{"compound": "triclinic Na5Li4Ti5O14", "space_group": "P1, no. 1", "method": "r2SCAN+U", "number of 3d electrons per titanium atom in filled states": 2.0, "Ti 3d-band center vs. VBM (occupied states) [eV]": -5.29, "number of 2p electrons per oxygen atom in filled states": 5.1, "O 2p-band center vs. VBM (occupied states) [eV]": -4.58}
{"compound": "monoclinic Mo3Ni2Pt4", "space_group": "C2/m, no. 12", "method": "r2SCAN", "average volume per atom [Å3/atom]": 14.2}